Calculated properties

Y2VO5 (space group P212121); r²SCAN+U; K/μ: 2.35; longitudinal sound velocity: 7.00 km s⁻¹; speed of sound (transverse waves): 3.65 km s⁻¹; average sound velocity: 4.08 km s⁻¹; Debye characteristic temperature: 521 K; κ_min: 1.5 W/m-K